Computed values

B2 ZnY (Pm-3m) / DFT-PBEsol / unit-cell volume 43.67 Å³ / number of formula units Z 1